monoclinic Tl2UI4Br2 [C2/m]
functional: r2SCAN+U
E_hull: 20 meV per atom
volumetric mass density: 5.74 g/cc